Computed values

At the r²SCAN+rVV10 level, FrCmS$_2$ [R$\bar{3}$m] shows an electrons per atom (filled shells, Cm 6d) of 1.8, an electrons per atom (filled shells, Cm 5f) of 7.1, a band centre from the valence band top (filled shells, Cm 5f) of -2.03 eV, an electrons per atom (filled shells, S 3p) of 4.8 and a band centre from the valence band top (filled shells, S 3p) of -1.52 eV.
According to DFT-r2SCAN, MgCo$_3$B$_2$ [P6/mmm] has a plasma frequency of 3.90 eV, a rms Fermi velocity of 4.76 ×10⁵ m/s, a resistivity times mean free path of 15.7 ×10⁻¹⁶ Ω m², a lowest plasma frequency of 3.63 eV, a highest plasma frequency of 4.40 eV and a resistivity times mean free path along best axis of 13.2 ×10⁻¹⁶ Ω m².
According to DFT-r2SCAN, Ho$_3$AuO$_6$ [P$\bar{1}$] (remark: 4f levels left out) has an energy above hull of 0.0 meV/atom, a density of 9.85 g/cm³ and a formation energy with spin-orbit coupling of -3.054 eV/atom.
At the DFT-r2SCAN level, NaLaO2 [R-3m] shows a density of 5.19 g/cm³, an energy above competing phases of 74 meV/atom and a cohesive energy of 5.49 eV/atom.
At the DFT-HSE06 level, GaSnTaO6 [P42nm] shows a net moment of 0.00 μB per atom.
According to DFT-r2SCAN, Mg$_7$Ni$_2$Cu$_2$ [C2/m] has a colour CIELAB (L*) of 88, a colour CIELAB (a*) of -1, a colour CIELAB (b*) of 3 and a colour CIELAB (C*) of 3.
According to DFT-r2SCAN, SrNiAl$_4$ [Pmma] has a bulk modulus of 59 GPa.
According to r²SCAN+U, orthorhombic perovskite NdTiO$_3$ has an isochoric specific heat at 298 K of 0.417 J/(g K).
According to PET-MAD-S 1.6+D3(BJ) (machine-learned potential), CaYAgSSe$_2$ [Cmcm] has a lowest optical phonon at the zone centre (negative if imaginary) of 53.74 cm⁻¹.
At the DFT-r2SCAN level, La2IrPd3As4 [P-4m2] shows a net moment of 0.03 μB per atom.
According to G0W0+BSE, HfGa$_2$F$_8$ [C2/m] has a binding energy of the lowest direct exciton of 1.141 eV, an energy of the lowest bright exciton of 6.128 eV and a refractive index at 589 nm with excitons of 1.628.
At the DFT-r2SCAN level, Ni$_3$In$_2$Se$_2$ shandite shows an energy of formation of -0.36 eV per atom.